Calculated properties

Crystal	System	Theory	Remark	Result
Si33.33O66.67 glass	C substitutional on O	HSE06	this method missed its lab check; a learned potential made the glass; HSE06 spreads holes too much in silica; often inside a band	standard deviation over sites of the vertical level above valence band (charge +1 to +2) 0.59 eV; standard deviation over sites of the vertical level above valence band (charge -1 to -2) 0.78 eV
Ga40O60 glass	Ca substitutional on Ga	HSE06	this method missed its lab check; a learned potential made the glass	standard deviation over sites of the vertical level above valence band (charge 0 to -1) 0.39 eV
amorphous TeO2	interstitial Cu	HSE06	this method missed its lab check; a learned potential made the glass	standard deviation over sites of the vertical level above valence band (charge +2 to +1) 0.27 eV; standard deviation over sites of the vertical level above valence band (charge +1 to +2) 0.21 eV; standard deviation over sites of the vertical level above valence band (charge 0 to +1) 0.45 eV; standard deviation over sites of the vertical level above valence band (charge 0 to -1) 0.49 eV; standard deviation over sites of the vertical level above valence band (charge -1 to 0) 0.33 eV
Al40O60 glass	Co interstitial	HSE06	this method missed its lab check; a learned potential made the glass	standard deviation over sites of the vertical level above valence band (charge +3 to +2) 0.36 eV; standard deviation over sites of the vertical level above valence band (charge +2 to +1) 0.37 eV; standard deviation over sites of the vertical level above valence band (charge +1 to +2) 0.23 eV; standard deviation over sites of the vertical level above valence band (charge 0 to +1) 0.48 eV
W25O75 glass	Cu interstitial	HSE06	this method missed its lab check; a learned potential made the glass	standard deviation over sites of the vertical level above valence band (charge +2 to +1) 0.23 eV; standard deviation over sites of the vertical level above valence band (charge +1 to +2) 0.34 eV
amorphous HfSiO4	Ga on Si's site	HSE06	this method missed its lab check; a learned potential made the glass	standard deviation over sites of the vertical level above valence band (charge 0 to -1) 0.44 eV; standard deviation over sites of the vertical level above valence band (charge -3 to -2) 0.55 eV
Ti33.33O66.67 glass	Au interstitial	HSE06	this method missed its lab check; a learned potential made the glass; only 2 of 6 sites gave a value	standard deviation over sites of the vertical level above valence band (charge -1 to 0) 0.13 eV
amorphous GeO2	O vacancy	HSE06	this method missed its lab check; a learned potential made the glass	standard deviation over sites of the vertical level above valence band (charge +1 to 0) 0.58 eV; standard deviation over sites of the vertical level above valence band (charge -1 to 0) 0.65 eV; standard deviation over sites of the vertical level above valence band (charge -2 to -1) 0.29 eV